DFT results

## monoclinic thallium vanadium selenide (TlV₅Se₈) (Cm)
r2SCAN, by a search for non-collinear orders results
net magnetisation with non-collinear spins allowed: 10 μB per formula unit